With PBEsol+U+SOC, we obtain for Gd2In (P63/mmc) a magnetic moment of 15.14 μB/formula unit.